DFT results

Within r2SCAN+rVV10, La4SbTe7 (P-4m2, no. 115) (remark: metallic, and in good metals electrons carry most of the heat) is found to have a B/G of 1.92, a longitudinal speed of sound of 3.83 km/s, a transverse wave speed c_T of 2.13 km/s, an average elastic wave velocity v_m of 2.37 km/s, a θ_D of 223 K and a minimum lattice thermal conductivity of 0.45 W m⁻¹ K⁻¹.
monoclinic arsenic triselenide was studied in r2SCAN+rVV10, where its B/G equals 1.53, its longitudinal speed of sound equals 2.80 km/s, its transverse wave speed c_T equals 1.65 km/s, its average elastic wave velocity v_m equals 1.83 km/s, its θ_D equals 184 K and its minimum lattice thermal conductivity equals 0.39 W m⁻¹ K⁻¹. Measurements on As2Se3 (amorphous) find a longitudinal speed of sound of 2.25 km/s, a transverse speed of sound of 1.29 km/s (290 K) and a Debye temperature of 350 K (calorimetric, glass, from Cp-T curves up to Tg, ±50 K, heat capacity curves).
Within r2SCAN, Ca2NiZn3Ga4 (P-4m2) (remark: metallic, and in good metals electrons carry most of the heat) is found to have a B/G of 2.33, a longitudinal speed of sound of 4.45 km/s, a transverse wave speed c_T of 2.33 km/s, an average elastic wave velocity v_m of 2.60 km/s, a θ_D of 295 K and a minimum lattice thermal conductivity of 0.73 W m⁻¹ K⁻¹.
Within r2SCAN, Sc8CN3S4 (R-3m, no. 166) (remark: metallic, and in good metals electrons carry most of the heat) is found to have a B/G of 1.38, a longitudinal speed of sound of 8.53 km/s, a transverse wave speed c_T of 5.18 km/s, an average elastic wave velocity v_m of 5.72 km/s, a θ_D of 699 K and a minimum lattice thermal conductivity of 1.8 W m⁻¹ K⁻¹.
C28H22N4O2 (P-1, no. 2) was studied in r2SCAN+rVV10, where its B/G equals 2.65, its longitudinal speed of sound equals 3.74 km/s, its transverse wave speed c_T equals 1.88 km/s, its average elastic wave velocity v_m equals 2.11 km/s, its θ_D equals 296 K and its minimum lattice thermal conductivity equals 0.93 W m⁻¹ K⁻¹.
Within r2SCAN, Sr2InSi2 (Cmmm) (remark: metallic, and in good metals electrons carry most of the heat) is found to have a B/G of 1.42, a longitudinal speed of sound of 4.42 km/s, a transverse wave speed c_T of 2.67 km/s, an average elastic wave velocity v_m of 2.95 km/s, a θ_D of 291 K and a minimum lattice thermal conductivity of 0.60 W m⁻¹ K⁻¹.
La3ScIn12 (P4/mmm, no. 123) was studied in r2SCAN (remark: metallic, and in good metals electrons carry most of the heat), where its B/G equals 1.95, its longitudinal speed of sound equals 3.59 km/s, its transverse wave speed c_T equals 1.98 km/s, its average elastic wave velocity v_m equals 2.20 km/s, its θ_D equals 221 K and its minimum lattice thermal conductivity equals 0.48 W m⁻¹ K⁻¹.
ZrPdGe (Pnma, no. 62) was studied in r2SCAN (remark: metallic, and in good metals electrons carry most of the heat), where its B/G equals 1.95, its longitudinal speed of sound equals 5.57 km/s, its transverse wave speed c_T equals 3.08 km/s, its average elastic wave velocity v_m equals 3.43 km/s, its θ_D equals 396 K and its minimum lattice thermal conductivity equals 0.98 W m⁻¹ K⁻¹.
Within r2SCAN, BaMgZn2 (Pnma, no. 62) (remark: metallic, and in good metals electrons carry most of the heat) is found to have a B/G of 2.24, a longitudinal speed of sound of 3.40 km/s, a transverse wave speed c_T of 1.80 km/s, an average elastic wave velocity v_m of 2.01 km/s, a θ_D of 199 K and a minimum lattice thermal conductivity of 0.43 W m⁻¹ K⁻¹.
Within r2SCAN+rVV10, C26H8F2N4S4 (P-1) is found to have a B/G of 1.63, a longitudinal speed of sound of 4.06 km/s, a transverse wave speed c_T of 2.36 km/s, an average elastic wave velocity v_m of 2.62 km/s, a θ_D of 344 K and a minimum lattice thermal conductivity of 0.95 W m⁻¹ K⁻¹.
ZrTi3C2 (P-3m1) was studied in r2SCAN (remark: metallic, and in good metals electrons carry most of the heat), where its B/G equals 2.56, its longitudinal speed of sound equals 6.37 km/s, its transverse wave speed c_T equals 3.23 km/s, its average elastic wave velocity v_m equals 3.62 km/s, its θ_D equals 443 K and its minimum lattice thermal conductivity equals 1.2 W m⁻¹ K⁻¹.
Within r2SCAN, PdSb2O6 (P42/mnm, no. 136) is found to have a B/G of 2.40, a longitudinal speed of sound of 6.66 km/s, a transverse wave speed c_T of 3.45 km/s, an average elastic wave velocity v_m of 3.86 km/s, a θ_D of 502 K and a minimum lattice thermal conductivity of 1.4 W m⁻¹ K⁻¹.
CrMnZn (Imm2, no. 44) was studied in r2SCAN (remark: metallic, and in good metals electrons carry most of the heat), where its B/G equals 1.53, its longitudinal speed of sound equals 5.10 km/s, its transverse wave speed c_T equals 3.02 km/s, its average elastic wave velocity v_m equals 3.34 km/s, its θ_D equals 410 K and its minimum lattice thermal conductivity equals 1.1 W m⁻¹ K⁻¹.
SrCuZnGa2 (I-4m2, no. 119) was studied in r2SCAN (remark: metallic, and in good metals electrons carry most of the heat), where its B/G equals 2.19, its longitudinal speed of sound equals 4.14 km/s, its transverse wave speed c_T equals 2.21 km/s, its average elastic wave velocity v_m equals 2.47 km/s, its θ_D equals 273 K and its minimum lattice thermal conductivity equals 0.66 W m⁻¹ K⁻¹.
Within r2SCAN+rVV10, Ca3SbP (Pmmn, no. 59) is found to have a B/G of 1.57, a longitudinal speed of sound of 5.16 km/s, a transverse wave speed c_T of 3.03 km/s, an average elastic wave velocity v_m of 3.36 km/s, a θ_D of 327 K and a minimum lattice thermal conductivity of 0.67 W m⁻¹ K⁻¹.
Nb2PdSe2S4 (C2/m) was studied in r2SCAN+rVV10, where its B/G equals 1.78, its longitudinal speed of sound equals 3.81 km/s, its transverse wave speed c_T equals 2.16 km/s, its average elastic wave velocity v_m equals 2.40 km/s, its θ_D equals 262 K and its minimum lattice thermal conductivity equals 0.61 W m⁻¹ K⁻¹.
Within r2SCAN+U, BaCe2O4 (Pnma, no. 62) is found to have a B/G of 2.13, a longitudinal speed of sound of 4.91 km/s, a transverse wave speed c_T of 2.64 km/s, an average elastic wave velocity v_m of 2.95 km/s, a θ_D of 338 K and a minimum lattice thermal conductivity of 0.84 W m⁻¹ K⁻¹.
Within r2SCAN, ScMoSi (Pnma) (remark: metallic, and in good metals electrons carry most of the heat) is found to have a B/G of 1.63, a longitudinal speed of sound of 7.03 km/s, a transverse wave speed c_T of 4.09 km/s, an average elastic wave velocity v_m of 4.53 km/s, a θ_D of 526 K and a minimum lattice thermal conductivity of 1.3 W m⁻¹ K⁻¹.
BiSbTe3 (R3m, no. 160) was studied in r2SCAN+rVV10, where its B/G equals 1.57, its longitudinal speed of sound equals 2.82 km/s, its transverse wave speed c_T equals 1.66 km/s, its average elastic wave velocity v_m equals 1.84 km/s, its θ_D equals 169 K and its minimum lattice thermal conductivity equals 0.33 W m⁻¹ K⁻¹.
Within r2SCAN+rVV10, Cu2HgSiTe3S (Cm) is found to have a B/G of 2.46, a longitudinal speed of sound of 3.81 km/s, a transverse wave speed c_T of 1.95 km/s, an average elastic wave velocity v_m of 2.19 km/s, a θ_D of 222 K and a minimum lattice thermal conductivity of 0.50 W m⁻¹ K⁻¹.
Sc2CrRu5B2 (P4/mbm) was studied in r2SCAN (remark: metallic, and in good metals electrons carry most of the heat), where its B/G equals 2.15, its longitudinal speed of sound equals 6.78 km/s, its transverse wave speed c_T equals 3.63 km/s, its average elastic wave velocity v_m equals 4.06 km/s, its θ_D equals 516 K and its minimum lattice thermal conductivity equals 1.4 W m⁻¹ K⁻¹.
Ca3MgSi2O8 (P21/c) was studied in r2SCAN, where its B/G equals 1.98, its longitudinal speed of sound equals 7.45 km/s, its transverse wave speed c_T equals 4.09 km/s, its average elastic wave velocity v_m equals 4.56 km/s, its θ_D equals 598 K and its minimum lattice thermal conductivity equals 1.7 W m⁻¹ K⁻¹.
C22H16N2O2 (P-1, no. 2) was studied in r2SCAN+rVV10, where its B/G equals 2.24, its longitudinal speed of sound equals 4.25 km/s, its transverse wave speed c_T equals 2.25 km/s, its average elastic wave velocity v_m equals 2.52 km/s, its θ_D equals 364 K and its minimum lattice thermal conductivity equals 1.1 W m⁻¹ K⁻¹.
TiPdCu4 (F-43m, no. 216) was studied in r2SCAN (remark: metallic, and in good metals electrons carry most of the heat), where its B/G equals 2.44, its longitudinal speed of sound equals 5.47 km/s, its transverse wave speed c_T equals 2.82 km/s, its average elastic wave velocity v_m equals 3.16 km/s, its θ_D equals 402 K and its minimum lattice thermal conductivity equals 1.1 W m⁻¹ K⁻¹.
Sc2Mo3Ge4 (Pnma, no. 62) was studied in r2SCAN (remark: metallic, and in good metals electrons carry most of the heat), where its B/G equals 1.76, its longitudinal speed of sound equals 6.18 km/s, its transverse wave speed c_T equals 3.51 km/s, its average elastic wave velocity v_m equals 3.91 km/s, its θ_D equals 457 K and its minimum lattice thermal conductivity equals 1.1 W m⁻¹ K⁻¹.
Within r2SCAN, stannite-type Cu2FeGeSe4 is found to have a B/G of 2.45, a longitudinal speed of sound of 4.38 km/s, a transverse wave speed c_T of 2.25 km/s, an average elastic wave velocity v_m of 2.52 km/s, a θ_D of 269 K and a minimum lattice thermal conductivity of 0.64 W m⁻¹ K⁻¹.
Ba3Ga2Al4 (P-6m2, no. 187) was studied in r2SCAN (remark: metallic, and in good metals electrons carry most of the heat), where its B/G equals 1.42, its longitudinal speed of sound equals 4.34 km/s, its transverse wave speed c_T equals 2.62 km/s, its average elastic wave velocity v_m equals 2.89 km/s, its θ_D equals 276 K and its minimum lattice thermal conductivity equals 0.55 W m⁻¹ K⁻¹.
Within r2SCAN, SrNiIn3 (I4mm, no. 107) (remark: metallic, and in good metals electrons carry most of the heat) is found to have a B/G of 2.44, a longitudinal speed of sound of 3.64 km/s, a transverse wave speed c_T of 1.88 km/s, an average elastic wave velocity v_m of 2.10 km/s, a θ_D of 216 K and a minimum lattice thermal conductivity of 0.49 W m⁻¹ K⁻¹.
Within r2SCAN, KUO2(NO3)3 (C2/c, no. 15) is found to have a B/G of 3.09, a longitudinal speed of sound of 2.41 km/s, a transverse wave speed c_T of 1.15 km/s, an average elastic wave velocity v_m of 1.29 km/s, a θ_D of 158 K and a minimum lattice thermal conductivity of 0.44 W m⁻¹ K⁻¹.
La2Ag4ZnGa3 (P-4m2, no. 115) was studied in r2SCAN (remark: metallic, and in good metals electrons carry most of the heat), where its B/G equals 3.71, its longitudinal speed of sound equals 3.79 km/s, its transverse wave speed c_T equals 1.69 km/s, its average elastic wave velocity v_m equals 1.90 km/s, its θ_D equals 205 K and its minimum lattice thermal conductivity equals 0.52 W m⁻¹ K⁻¹.
Within r2SCAN, HgP2 (P43212, no. 96) is found to have a B/G of 1.94, a longitudinal speed of sound of 4.14 km/s, a transverse wave speed c_T of 2.29 km/s, an average elastic wave velocity v_m of 2.55 km/s, a θ_D of 267 K and a minimum lattice thermal conductivity of 0.60 W m⁻¹ K⁻¹.
Within r2SCAN, Y5Rh2Ag (I4/mcm) (remark: metallic, and in good metals electrons carry most of the heat) is found to have a B/G of 3.78, a longitudinal speed of sound of 3.71 km/s, a transverse wave speed c_T of 1.64 km/s, an average elastic wave velocity v_m of 1.85 km/s, a θ_D of 189 K and a minimum lattice thermal conductivity of 0.46 W m⁻¹ K⁻¹.